{"formula": "tetragonal FeNi₂CuN", "sg": "P4/mmm", "xc": "DFT (r2SCAN)", "states at the Fermi level [per eV per atom]": 0.53}
{"formula": "tetragonal K₂IrCl₄F₂", "sg": "I4/mmm", "xc": "DFT (r2SCAN)", "energy above hull [meV/atom]": 21, "cohesive energy [eV/atom]": 3.49, "density [g/cm³]": 3.55, "formation energy with spin-orbit coupling [eV/atom]": -1.756, "cohesive energy with spin-orbit coupling [eV/atom]": 3.41}
{"formula": "SrIn3Bi2", "sg": "C2/m", "xc": "r2SCAN+rVV10", "states at the Fermi level per eV per atom of its element (Sr 4d)": 0.18, "states at the Fermi level per eV per atom of its element (In 5s)": 0.10, "states at the Fermi level per eV per atom of its element (In 5p)": 0.22, "states at the Fermi level per eV per atom of its element (Bi 6s)": 0.030, "states at the Fermi level per eV per atom of its element (Bi 6p)": 0.22}
{"formula": "monoclinic Sc₃Pd₂Au₂", "sg": "C2/m", "xc": "DFT (r2SCAN)", "field gradient Vzz (Pd) [×10²¹ V/m²]": -1.87, "quadrupole coupling size (Pd) [MHz]": 29.9, "highest NQR line (Pd) [MHz]": 8.94}
{"formula": "AuSbO4", "sg": "C2/c", "xc": "DFT (r2SCAN)", "computed least direct gap [eV]": 2.53, "computed band gap with spin-orbit coupling [eV]": 2.40}
{"formula": "trigonal SrCoRuO₆", "sg": "P312", "xc": "r2SCAN+U", "energy above hull [meV/atom]": 50, "density [g/cm³]": 4.93}
{"formula": "tetragonal Sr₂Ir₄Sn₃Bi", "sg": "P4̄m2", "xc": "DFT (r2SCAN)", "electrons per atom (filled shells, Ir 5d)": 8.3, "band centre from the Fermi level (filled shells, Ir 5d) [eV]": -2.53, "electrons per atom (filled shells, Sn 5s)": 1.5, "band centre from the Fermi level (filled shells, Sn 5s) [eV]": -8.04, "electrons per atom (filled shells, Sn 5p)": 2.8, "band centre from the Fermi level (filled shells, Sn 5p) [eV]": -3.50}
{"formula": "trigonal CaSc₃Al₈", "sg": "P3m1", "xc": "DFT (r2SCAN)", "plasma frequency [eV]": 3.90, "rms Fermi velocity [×10⁵ m/s]": 4.11, "resistivity times mean free path [×10⁻¹⁶ Ω m²]": 14.4, "lowest plasma frequency [eV]": 3.73, "highest plasma frequency [eV]": 4.22, "resistivity times mean free path along best axis [×10⁻¹⁶ Ω m²]": 12.8}
{"formula": "tetragonal Cu₄ZrTe₄", "sg": "I4̄2m", "xc": "r2SCAN+rVV10 and r2SCAN", "strongest Raman line [cm-1]": 201, "strongest Raman line percent of area": 47, "strongest Raman line efficiency [×10⁻⁹ per cm per sr]": 9400, "total Raman efficiency [×10⁻⁹ per cm per sr]": 20000, "mean electronic permittivity": 10.35}
{"formula": "tetragonal CeCo₉Si₄", "sg": "I4/mcm", "xc": "DFT (r2SCAN)", "mean Bader charge (Ce) [e]": 1.62, "mean Bader charge (Co) [e]": -0.23, "mean Bader charge (Si) [e]": 0.11}
{"formula": "tetragonal Rb₂AsCl₅", "sg": "I4mm", "xc": "r2SCAN+rVV10", "nearest neighbours (As–Cl) [Å]": 2.19, "nearest neighbours (Rb–Cl) [Å]": 3.41}
{"formula": "tetragonal Sr₂ZnIrO₆", "sg": "I4/m", "xc": "r2SCAN and HSE06", "electronic permittivity": 5.58, "ionic permittivity": 17.8, "refractive index": 2.36, "birefringence": 0.017, "reflectance below the gap": 0.164, "electronic polarisability [Å³ per formula unit]": 17.8}
{"formula": "hexagonal YAgO₂", "sg": "P6₃/mmc", "case": "CB electrons", "xc": "HSE06+SOC", "highest power factor over relaxation time (600 K) [×10¹⁰ W/(m K² s)]": 9.7}
{"formula": "monoclinic Pr₂(HPO₃)₃·H₂O", "sg": "P2₁/c", "case": "S on the O site (S_O), Wyck. 4e, frac. coords [0.19, 0.67, 0.64]", "xc": "r2SCAN with HSE06 band edges", "remark": "further charges may be stable", "zero phonon line (electron capture at charge +2) [eV]": 6.11, "relaxation energy (electron capture at charge +2) [eV]": 2.99, "emission peak if radiative (electron capture at charge +2) [eV]": 3.12, "emission width at 300 K (electron capture at charge +2) [eV]": 1.11}
{"formula": "ErFe4B", "sg": "P6/mmm", "xc": "r2SCAN+DMFT at 600 K with a fixed double counting", "remark": "4f levels left out", "daylight transmittance of a metal's 10 nm film by DMFT [%]": 22, "paramagnet's gap in DMFT's optics [eV]": 0.0, "weight of the conductivity under 0.5 eV by DMFT, as a share of the bands' [%]": 86, "absorption coefficient at 5000 nm by DMFT [per μm]": 29.4, "reflectance at 5000 nm by DMFT [%]": 84, "solar absorptance of a flat surface by DMFT [%]": 36}
{"formula": "orthorhombic Mn₂FeCoP₂", "sg": "Pmc2₁", "xc": "DFT (r2SCAN)", "mean Bader charge (Mn) [e]": 0.87, "mean Bader charge (Fe) [e]": 0.16, "mean Bader charge (Co) [e]": -0.06, "mean Bader charge (P) [e]": -0.92}
{"formula": "monoclinic PdAlTe₄", "sg": "C2/m", "xc": "r2SCAN+rVV10", "band centre from the Fermi level (filled shells, Te 5p) [eV]": -2.93}
{"formula": "monoclinic C₁₄H₈Cu₂N₁₄", "sg": "P2₁/c", "xc": "r2SCAN+rVV10", "mean electron effective mass [m_e]": 30.00}
{"formula": "orthorhombic Ti₅B₆", "sg": "Cmmm", "xc": "DFT (r2SCAN)", "states at the Fermi level [per eV per atom]": 0.36}
{"formula": "LaCO", "sg": "C2/m", "xc": "r2SCAN+rVV10", "largest acousto-optic figure of merit for longitudinal sound [10⁻¹⁵ s³/kg]": 5.52, "largest Brillouin figure n⁷p²/ρv [10⁻⁹ m² s/kg]": 409.9, "change of the mean refractive index with pressure [10⁻³ per GPa]": 5.54}
{"formula": "monoclinic Ca₂SnMoO₆", "sg": "P2₁/c", "xc": "DFT (r2SCAN)", "elastic constant (C46) [GPa]": 0.9}
{"formula": "monoclinic Ca₄In₅Ga₂", "sg": "P2/m", "xc": "DFT (r2SCAN)", "unscreened plasma energy of free electrons [eV]": 4.94, "least unscreened plasma energy over polarisations [eV]": 3.54, "lowest plasmon [eV]": 11.77, "plasmonic quality −ε1/ε2 at 633 nm": 0.74, "sunlight absorbed by an opaque piece [%]": 28, "daylight through a 10 nm film [%]": 28}
{"formula": "Ba2RhZn3Sn4", "sg": "P-4m2", "xc": "DFT (r2SCAN)", "volume [Å³/atom]": 25}
{"formula": "orthorhombic BaErAgSe₃", "sg": "Cmcm", "case": "temperature: 300 K", "xc": "r2SCAN+rVV10", "lattice thermal conductivity within one 100 nm grain (a) [W/(m K)]": 1.8, "lattice thermal conductivity within one 100 nm grain (b) [W/(m K)]": 0.85, "lattice thermal conductivity within one 100 nm grain (c) [W/(m K)]": 1.2}